Simulation summary

Calculations on monoclinic TaLi5O5 (C2/c) with DFT (r2SCAN) yield a √⟨u_a²⟩ of O at 298 K of 0.089 Å, an rms vibrational amplitude of O in the b direction at 298 K of 0.101 Å and an rms displacement of O along c at 298 K of 0.087 Å.
With DFT (r2SCAN), we obtain for orthorhombic NiTaP (Pnma) a √⟨u_a²⟩ of Ta at 298 K of 0.055 Å, an rms vibrational amplitude of Ta in the b direction at 298 K of 0.059 Å, an rms displacement of Ta along c at 298 K of 0.055 Å, a √⟨u_a²⟩ of Ni at 298 K of 0.070 Å, an rms vibrational amplitude of Ni in the b direction at 298 K of 0.069 Å and an rms displacement of Ni along c at 298 K of 0.071 Å.
With r2SCAN+U, we obtain for monoclinic V3BaO8 (P21/m) a √⟨u_a²⟩ of O at 298 K of 0.120 Å, an rms vibrational amplitude of O in the b direction at 298 K of 0.124 Å and an rms displacement of O along c at 298 K of 0.127 Å.
With r2SCAN+U, we obtain for rhombohedral RhCo5O8 (R-3m) an rms displacement of Co along c at 298 K of 0.058 Å, a root mean square atomic displacement (Co, ⊥ c, 298 K) of 0.057 Å, an rms displacement of Rh along c at 298 K of 0.046 Å, a root mean square atomic displacement (Rh, ⊥ c, 298 K) of 0.052 Å, an rms displacement of O along c at 298 K of 0.064 Å and a root mean square atomic displacement (O, ⊥ c, 298 K) of 0.064 Å.
Calculations on α-Cr2CaO4 with r2SCAN+U yield a √⟨u_a²⟩ of Ca at 298 K of 0.084 Å, an rms vibrational amplitude of Ca in the b direction at 298 K of 0.063 Å, an rms displacement of Ca along c at 298 K of 0.079 Å, a √⟨u_a²⟩ of Cr at 298 K of 0.055 Å, an rms vibrational amplitude of Cr in the b direction at 298 K of 0.061 Å and an rms displacement of Cr along c at 298 K of 0.053 Å.
Calculations on orthorhombic WTaTlO6 (Ima2) with DFT (r2SCAN) yield a √⟨u_a²⟩ of W at 298 K of 0.074 Å, an rms vibrational amplitude of W in the b direction at 298 K of 0.069 Å, an rms displacement of W along c at 298 K of 0.066 Å, a √⟨u_a²⟩ of O at 298 K of 0.090 Å, an rms vibrational amplitude of O in the b direction at 298 K of 0.092 Å and an rms displacement of O along c at 298 K of 0.092 Å.
With DFT (r2SCAN), we obtain for hexagonal Rh6MgAs4 (P-6m2) an rms displacement of Mg along c at 298 K of 0.119 Å, a root mean square atomic displacement (Mg, ⊥ c, 298 K) of 0.130 Å, an rms displacement of Rh along c at 298 K of 0.083 Å, a root mean square atomic displacement (Rh, ⊥ c, 298 K) of 0.076 Å, an rms displacement of As along c at 298 K of 0.071 Å and a root mean square atomic displacement (As, ⊥ c, 298 K) of 0.070 Å.
With r2SCAN+rVV10, we obtain for monoclinic TcK2I6 (P21/c) a √⟨u_a²⟩ of I at 298 K of 0.180 Å, an rms vibrational amplitude of I in the b direction at 298 K of 0.184 Å and an rms displacement of I along c at 298 K of 0.179 Å.
With r2SCAN+U, we obtain for brownmillerite GaMnCa2O5 (Pnma) a √⟨u_a²⟩ of Ca at 298 K of 0.094 Å, an rms vibrational amplitude of Ca in the b direction at 298 K of 0.079 Å, an rms displacement of Ca along c at 298 K of 0.085 Å, a √⟨u_a²⟩ of Mn at 298 K of 0.057 Å, an rms vibrational amplitude of Mn in the b direction at 298 K of 0.082 Å and an rms displacement of Mn along c at 298 K of 0.059 Å.
Calculations on tetragonal CsAuBr3 perovskite (I4/mmm) with r2SCAN+rVV10 yield an rms displacement of Cs along c at 298 K of 0.195 Å, a root mean square atomic displacement (Cs, ⊥ c, 298 K) of 0.185 Å, an rms displacement of Au along c at 298 K of 0.124 Å, a root mean square atomic displacement (Au, ⊥ c, 298 K) of 0.128 Å, an rms displacement of Br along c at 298 K of 0.171 Å and a root mean square atomic displacement (Br, ⊥ c, 298 K) of 0.167 Å.
With r2SCAN+U, we obtain for tetragonal CrGeNbO6 (P42nm) an rms displacement of Cr along c at 298 K of 0.049 Å, a root mean square atomic displacement (Cr, ⊥ c, 298 K) of 0.055 Å, an rms displacement of Ge along c at 298 K of 0.050 Å, a root mean square atomic displacement (Ge, ⊥ c, 298 K) of 0.059 Å, an rms displacement of Nb along c at 298 K of 0.049 Å and a root mean square atomic displacement (Nb, ⊥ c, 298 K) of 0.061 Å.
With DFT (r2SCAN), we obtain for chalcopyrite AlCuSe2 an rms displacement of Cu along c at 298 K of 0.129 Å, a root mean square atomic displacement (Cu, ⊥ c, 298 K) of 0.130 Å, an rms displacement of Al along c at 298 K of 0.095 Å, a root mean square atomic displacement (Al, ⊥ c, 298 K) of 0.097 Å, an rms displacement of Se along c at 298 K of 0.096 Å and a root mean square atomic displacement (Se, ⊥ c, 298 K) of 0.094 Å.
Calculations on monoclinic Be2RbP3O10 (C2/c) with DFT (r2SCAN) yield a √⟨u_a²⟩ of Rb at 298 K of 0.172 Å, an rms vibrational amplitude of Rb in the b direction at 298 K of 0.126 Å, an rms displacement of Rb along c at 298 K of 0.178 Å, a √⟨u_a²⟩ of Be at 298 K of 0.096 Å, an rms vibrational amplitude of Be in the b direction at 298 K of 0.092 Å and an rms displacement of Be along c at 298 K of 0.094 Å.
With DFT (r2SCAN), we obtain for α-TaO5P an rms displacement of Ta along c at 298 K of 0.051 Å, a root mean square atomic displacement (Ta, ⊥ c, 298 K) of 0.055 Å, an rms displacement of P along c at 298 K of 0.067 Å, a root mean square atomic displacement (P, ⊥ c, 298 K) of 0.058 Å, an rms displacement of O along c at 298 K of 0.085 Å and a root mean square atomic displacement (O, ⊥ c, 298 K) of 0.092 Å.
With DFT (r2SCAN), we obtain for tetragonal ScBa2O3F (I4mm) an rms displacement of Ba along c at 298 K of 0.077 Å, a root mean square atomic displacement (Ba, ⊥ c, 298 K) of 0.088 Å, an rms displacement of Sc along c at 298 K of 0.082 Å, a root mean square atomic displacement (Sc, ⊥ c, 298 K) of 0.064 Å, an rms displacement of O along c at 298 K of 0.104 Å and a root mean square atomic displacement (O, ⊥ c, 298 K) of 0.097 Å.
With DFT (r2SCAN), we obtain for rhombohedral RbBe2BO3F2 (R32) an rms displacement of Rb along c at 298 K of 0.170 Å, a root mean square atomic displacement (Rb, ⊥ c, 298 K) of 0.126 Å, an rms displacement of Be along c at 298 K of 0.124 Å, a root mean square atomic displacement (Be, ⊥ c, 298 K) of 0.076 Å, an rms displacement of B along c at 298 K of 0.124 Å and a root mean square atomic displacement (B, ⊥ c, 298 K) of 0.063 Å.
With DFT (r2SCAN), we obtain for rhombohedral NbScMg2O6 (R3) an rms displacement of O along c at 298 K of 0.076 Å and a root mean square atomic displacement (O, ⊥ c, 298 K) of 0.071 Å.
With r2SCAN+rVV10, we obtain for double perovskite AuAgCs2Cl6 (I4/mmm) an rms displacement of Cl along c at 298 K of 0.170 Å and a root mean square atomic displacement (Cl, ⊥ c, 298 K) of 0.156 Å.
With r2SCAN+U, we obtain for orthorhombic VKOF3 (Pnma) a √⟨u_a²⟩ of O at 298 K of 0.181 Å, an rms vibrational amplitude of O in the b direction at 298 K of 0.139 Å, an rms displacement of O along c at 298 K of 0.104 Å, a √⟨u_a²⟩ of F at 298 K of 0.114 Å, an rms vibrational amplitude of F in the b direction at 298 K of 0.109 Å and an rms displacement of F along c at 298 K of 0.142 Å.
Calculations on hexagonal V3Ca2O8 (P63) with r2SCAN+U yield an rms displacement of Ca along c at 298 K of 0.083 Å, a root mean square atomic displacement (Ca, ⊥ c, 298 K) of 0.090 Å, an rms displacement of V along c at 298 K of 0.089 Å, a root mean square atomic displacement (V, ⊥ c, 298 K) of 0.078 Å, an rms displacement of O along c at 298 K of 0.093 Å and a root mean square atomic displacement (O, ⊥ c, 298 K) of 0.086 Å.
Calculations on BiScO3 (P21/c) with DFT (r2SCAN) yield a √⟨u_a²⟩ of Bi at 298 K of 0.100 Å, an rms vibrational amplitude of Bi in the b direction at 298 K of 0.080 Å, an rms displacement of Bi along c at 298 K of 0.076 Å, a √⟨u_a²⟩ of Sc at 298 K of 0.077 Å, an rms vibrational amplitude of Sc in the b direction at 298 K of 0.071 Å and an rms displacement of Sc along c at 298 K of 0.082 Å.
Calculations on orthorhombic SnSrSe3 (Pnma) with r2SCAN+rVV10 yield a √⟨u_a²⟩ of Sr at 298 K of 0.118 Å, an rms vibrational amplitude of Sr in the b direction at 298 K of 0.097 Å, an rms displacement of Sr along c at 298 K of 0.115 Å, a √⟨u_a²⟩ of Sn at 298 K of 0.100 Å, an rms vibrational amplitude of Sn in the b direction at 298 K of 0.090 Å and an rms displacement of Sn along c at 298 K of 0.098 Å.
Calculations on triclinic ordered GeSe0.25S0.75 (P-1) with r2SCAN+rVV10 yield a √⟨u_a²⟩ of Ge at 298 K of 0.119 Å, an rms vibrational amplitude of Ge in the b direction at 298 K of 0.119 Å, an rms displacement of Ge along c at 298 K of 0.119 Å, a √⟨u_a²⟩ of Se at 298 K of 0.108 Å, an rms vibrational amplitude of Se in the b direction at 298 K of 0.109 Å and an rms displacement of Se along c at 298 K of 0.115 Å.
With DFT (r2SCAN), we obtain for monoclinic CuMgSe2O6 (C2/m) a √⟨u_a²⟩ of Se at 298 K of 0.102 Å, an rms vibrational amplitude of Se in the b direction at 298 K of 0.082 Å, an rms displacement of Se along c at 298 K of 0.089 Å, a √⟨u_a²⟩ of O at 298 K of 0.124 Å, an rms vibrational amplitude of O in the b direction at 298 K of 0.094 Å and an rms displacement of O along c at 298 K of 0.104 Å.